Calculated properties

compound	symmetry	case	functional	remark	result
C18H4N2O4	P21/c	-	r2SCAN+rVV10	-	n(N 2p) per atom summed over filled states 3.5; mean energy of the filled nitrogen 2p states measured from the valence band edge -2.99 eV
Co3GaNb2	P63/mmc	-	r2SCAN+DMFT at 600 K with a fixed double counting, paramagnetic	-	DMFT spectral gap in the paramagnetic state 0.0 eV; DMFT mass enhancement 1.36; Sommerfeld coefficient γ per formula unit from DMFT 25.6 mJ/(mol K²); maximum DMFT instantaneous local moment √⟨m_z²⟩ 1.74 Bohr magnetons; maximum persistent local magnetic moment along one axis in the paramagnetic state (DMFT) 0.28 Bohr magnetons
AmFrN3O11	R-3c	-	r²SCAN	-	distance to the convex hull 0.0 meV per atom; crystallographic density Dx 4.21 g/cm³; heat of formation with spin-orbit effects included -1.083 eV/atom
LaMg2NbN4	Pmn21	Ca on La's site, in the growth that favours it most	r2SCAN with HSE06 band edges	further charges may be stable	energy of defect formation with the Fermi level at the gap centre 0.71 eV
CoGe4Pt2	C2/m	(010)-oriented surface, slab thickness = 8.3 Å	rev-vdW-DF2	-	mean density of states in a window of roughly ±0.2 eV centred on EF 0.534 states/eV per atom
Se3Sr2Y	P-3m1	-	r2SCAN+rVV10	-	mean atoms-in-molecules (AIM) charge on Sr 1.45 e; mean atoms-in-molecules (AIM) charge on Y 1.78 e; mean atoms-in-molecules (AIM) charge on Se -1.56 e
Cl5Cs2FU	Cm	-	r2SCAN+U	-	hole effective mass along b 22 mₑ
CrFe2MnN	P4/mmm	-	r²SCAN	-	450 nm reflectance 50 %; 550 nm reflectance 50 %; 633 nm reflectance 49 %; 650 nm reflectance 49 %
Cs2GaAlTe4	C2	(010) surface	r²SCAN	-	surface energy σ 0.09 J m-2
GdI2	P63/mmc	-	r2SCAN+rVV10	-	shortest Gd–I distance 3.13 angstrom
CGeNbTi	P-6m2	-	r²SCAN	-	L* 74; CIELAB a* (+ red, − green) 2; yellowness (b*) 0.00; CIELAB chroma C* 2
B4HfNb2	Immm	(010)-oriented surface, slab thickness = 8.3 Å	r2SCAN+SOC	-	calculated energy gap 0.00 eV
CuGe2Ti2	C2/m	-	r²SCAN	-	mean atoms-in-molecules (AIM) charge on Ti 1.30 e; mean atoms-in-molecules (AIM) charge on Cu -0.53 e; mean atoms-in-molecules (AIM) charge on Ge -1.03 e
Ga2MoTi2	P4/mbm	(101)-oriented surface, slab thickness = 12.1 Å	HSE12s	-	calculated energy gap 0.00 eV
H_i at the C49-TiSi2(010)/Si(001) interface	-	1.69·10¹⁴ at./cm²	r²SCAN	another sort of site lies lower; an idealized interface; this method failed its lab check	barrier height for electrons (ΦB,n) 0.42 eV; hole Schottky barrier height 0.36 eV
MgTiAu4	Cmmm	-	HSE06	-	formation enthalpy -0.49 eV/atom
Y2Cu2Ga3	Cmcm	-	r²SCAN	-	resistivity–mean free path product along the worst axis 21.5 ×10⁻¹⁶ Ω m²
Ca2P7Ru12	P-6	99Ru Mössbauer spectrum	r²SCAN	-	mean isomer shift δ with respect to metallic ruthenium -0.43 mm/s
glassy 58.3SiO2·14.3B2O3·27.4ZnO	-	-	r²SCAN	a learned potential made the glass	ε(0) 5.234
InSrZn	P63/mmc	-	r²SCAN	-	mean Bader atomic volume of strontium 20.7 Å^3; mean Bader atomic volume of zinc 26.5 Å^3; mean Bader atomic volume of indium 35.5 Å^3
C14H13CoNO7	P-1	-	r2SCAN+rVV10	-	hole mass 3° off the a-axis 35 mₑ
Sr4CrNb3O12	Im-3m	-	r2SCAN+U	-	mean atomic volume 12.8 A^3/atom
Br6Ca2KTl	R3	-	HSE06	-	crystallographic density Dx 3.727 g/cm³; ⟨dNN⟩ 2.981 angstrom; a-axis lattice constant 7.904 angstrom; unit-cell parameter c 19.84 angstrom; mean bond length between the Ca site and its 6 nearest neighbours 2.908 angstrom
rutile IrO2	-	-	r²SCAN	-	ρλ along the c-axis 16.03 10⁻¹⁶ Ω m²